{"formula": "monoclinic In₂NbO₃", "sg": "#4", "xc": "r²SCAN", "unit cell volume [Å³]": 2367, "number of atoms in the cell": 144, "volume per atom [Å³]": 16.44}
{"formula": "tetragonal KNaAmTaO₅", "sg": "#129", "xc": "r²SCAN", "cell volume [Å³]": 268.7, "number of formula units Z": 2}
{"formula": "YZrNb2Ge2", "sg": "P4mm", "xc": "GGA-PBEsol", "unit cell volume (6 atoms) [Å³]": 116.0, "volume per atom [Å³]": 19.33}
{"formula": "tetragonal Ba₃In₂O₅Se", "sg": "#123", "xc": "HSE", "unit cell volume (11 atoms) [Å³]": 208.3, "volume per atom [Å³]": 18.94}
{"formula": "hexagonal SrSnS₃", "sg": "#186", "xc": "GGA-PBE", "unit cell volume [Å³]": 265.7, "number of atoms in the cell": 10}
{"formula": "tetragonal Ag₄AlTe₂I₃", "sg": "#119", "xc": "r²SCAN+rVV10", "unit-cell volume [Å³]": 653.6, "number of formula units Z": 2}
{"formula": "InGa4P4As", "sg": "Cm", "xc": "GGA-PBEsol", "volume of the conventional unit cell [Å³]": 431.3, "number of formula units Z": 2, "volume per atom [Å³]": 21.57}
{"formula": "orthorhombic Mn₅Ir", "sg": "#65", "xc": "r²SCAN", "cell volume (12 atoms) [Å³]": 168.6}
{"formula": "Al2(CN2)3", "sg": "R-3c", "xc": "r²SCAN", "unit cell volume (hexagonal axes, Z = 6) [Å³]": 700.9}
{"formula": "hexagonal CoReN₂", "sg": "#194", "xc": "r²SCAN", "conventional cell volume (8 atoms) [Å³]": 76.40, "volume per atom [Å³]": 9.550}
{"formula": "rhombohedral Ba₂BiBr", "sg": "#166", "xc": "r²SCAN", "cell volume V (hexagonal axes) [Å³]": 522.7, "number of atoms in the cell": 12, "volume per atom [Å³]": 43.56}
{"formula": "tetragonal Ba₃Sn₂O₇", "sg": "#139", "xc": "HSE", "cell volume (24 atoms) [Å³]": 368.4}
{"formula": "rhombohedral Ga₂YB₂N₅", "sg": "#160", "xc": "GGA-PBEsol", "unit cell volume (hexagonal axes) [Å³]": 305.1, "number of atoms in the cell": 30}
{"formula": "rhombohedral Nb₂MnCo₃", "sg": "#166", "xc": "r²SCAN", "cell volume V (hexagonal axes) [Å³]": 237.6, "number of formula units Z": 3}
{"formula": "monoclinic Sc₃TeSe", "sg": "#11", "xc": "r²SCAN", "conventional cell volume (Z = 2) [Å³]": 225.7, "volume per atom [Å³]": 22.57}
{"formula": "orthorhombic NbMoSi", "sg": "#62", "xc": "PET-OMat-S (machine-learned potential)", "unit cell volume [Å³]": 188.3, "number of formula units Z": 4}
{"formula": "hexagonal Ta₂CoAl₃", "sg": "#194", "xc": "r²SCAN", "volume of the unit cell [Å³]": 174.1, "number of formula units Z": 2}
{"formula": "GaAlNP", "sg": "Pmm2", "xc": "SevenNet-l3i5 (machine-learned potential)", "volume of the unit cell [Å³]": 60.78, "number of atoms in the cell": 4}
{"formula": "Sr2Ag2PtO2Se2", "sg": "I4/mmm", "xc": "GGA-PBEsol", "cell volume V (Z = 2) [Å³]": 332.0}
{"formula": "tetragonal Ca₂HgP₂", "sg": "#139", "xc": "HSE", "volume of the unit cell [Å³]": 275.1, "number of formula units Z": 2, "volume per atom [Å³]": 27.51}
{"formula": "Eu2Mg7F18", "sg": "P-1", "xc": "PBE+U", "cell volume (Z = 1) [Å³]": 330.5}
{"formula": "cubic Ru₄Ti₃Al", "sg": "#229", "xc": "MACE-MPA-0 (machine-learned potential)", "cell volume (16 atoms) [Å³]": 228.6}
{"formula": "YHfInAl", "sg": "P4mm", "xc": "GGA-PBEsol", "unit cell volume [Å³]": 85.78, "number of formula units Z": 1}
{"formula": "Au4Ag", "sg": "C2/m", "xc": "EAM (force field)", "unit cell volume [Å³]": 168.7, "number of atoms in the cell": 10}
{"formula": "hexagonal BaAgBi", "sg": "#194", "xc": "r²SCAN+D3(BJ)", "conventional cell volume [Å³]": 196.0, "number of formula units Z": 2}
{"formula": "tetragonal Ta₃Au₅", "sg": "#123", "xc": "SevenNet-0 (machine-learned potential)", "unit cell volume (8 atoms) [Å³]": 142.3}
{"formula": "rhombohedral ordered ZnSe₀.₈Te₀.₂", "sg": "#160", "xc": "GGA-PBEsol", "unit cell volume (hexagonal axes) [Å³]": 703.0, "number of atoms in the cell": 30}
{"formula": "hexagonal GaN", "sg": "#194", "xc": "LDA", "volume of the conventional unit cell (4 atoms) [Å³]": 61.14}
{"formula": "TiSiC2", "sg": "R3m", "xc": "PET-OMat-S (machine-learned potential)", "conventional cell volume (hexagonal axes, 12 atoms) [Å³]": 143.2}
{"formula": "tetragonal Sr₂Pd₄ZnGe₃", "sg": "#115", "xc": "SevenNet-0 (machine-learned potential)", "unit cell volume [Å³]": 202.3, "number of formula units Z": 1}
{"formula": "AgMnCl4", "sg": "P21/c", "xc": "r²SCAN+U+rVV10", "conventional cell volume (Z = 2) [Å³]": 268.1}
{"formula": "cubic Y₃Ga₅O₁₂", "sg": "#230", "xc": "HSE", "unit cell volume (160 atoms) [Å³]": 1851, "volume per atom [Å³]": 11.57}